First-principles data

formula & symmetry & functional & remark & magnetic moment [μB/formula unit] \\
\hline
Co6PtNi intermetallic & Pmm2 & r2SCAN meta-GGA & another spin order may be lower & 11.97 \\
BaV2F12 & Fd-3 & r²SCAN0 & - & 0.00 \\
FeCo2Ni intermetallic & P2/m & r2SCAN meta-GGA & another spin order may be lower & 6.96 \\
Ba2CoZnN2 (barium cobalt zinc nitride) & Pmmm & HSE06 hybrid DFT & - & 0.00 \\
U5BC2 & R-3m & r2SCAN meta-GGA & - & 0.00 \\
orthorhombic potassium niobate & - & r²SCAN+rVV10 & - & 0.00 \\
SiCF8 & P-43m & rev-vdW-DF2 & - & 0.00 \\
Zr3GaB (zirconium gallium boride) & Pm-3m & r2SCAN meta-GGA & - & 0.00 \\
Mn2Ta Laves phase & - & B3LYP & in its own antiferromagnetic order & 0.00 \\
defect chalcopyrite ZnGa2Se4 & I-4 & r²SCAN+rVV10 & - & 0.00 \\
barium hexafluoroiridate(IV) & R-3m & SOGGA & - & 1.00 \\
Co2CrTe4 (cobalt chromium telluride) & P-42m & HISS & not the ground state & 4.00 \\
Ba2AuC2 (barium gold carbide) & C2/m & DFT (PBE) & - & 0.00 \\
PdFe8 intermetallic & I4/mmm & r²SCAN+rVV10 & another spin order may be lower & 22.24 \\
CaNiUS3 (calcium nickel uranium sulfide) & Cmcm & r2SCAN meta-GGA & - & 2.00 \\
potassium barium phosphate & Pnma & r2SCAN meta-GGA & - & 0.00 \\
MnHgCl2 (manganese mercury chloride) & C2/m & WC & - & 0.00 \\
Mn3Al intermetallic & Fm-3m & HSE06 hybrid DFT & not the ground state & 12.42 \\
La2Zn5Sn intermetallic & Amm2 & r²SCAN+rVV10 & - & 0.00 \\
Hg4B4O8·H2O & C2 & r2SCAN meta-GGA & - & 0.00 \\
MoPt2Co & P4/mmm & r2SCAN meta-GGA & - & 2.43 \\
InTiWN2 (indium titanium tungsten nitride) & Cmcm & r2SCAN meta-GGA & - & 0.00 \\
Cs2PbO2 & P21/c & r²SCAN+rVV10 & - & 0.00 \\
TiTaCo6 & Pmm2 & optPBE-vdW & another spin order may be lower & 5.30 \\
B2 zirconium cobalt & - & MVS & not the ground state & 0.98 \\
neptunium monosulfide & Fm-3m & DFT (PBEsol) & another spin order may be lower & 3.75 \\
Pt3Sn5Ge (platinum tin germanide) & I-4m2 & r2SCAN meta-GGA & - & 0.00 \\
YRhSi (yttrium rhodium silicide) & Pnma & r2SCAN meta-GGA & - & 0.00 \\
Ni4O5 (nickel oxide) & I4/m & r²SCAN+U & - & 0.00 \\
LiTa3N4 (lithium tantalum nitride) & Pnnm & r2SCAN meta-GGA & - & 0.00 \\
Zr5Sb4 & P63/mcm & r²SCAN+rVV10 & - & 0.00 \\
NbTc2Ge (niobium technetium germanide) & Fm-3m & r2SCAN meta-GGA & - & 0.00 \\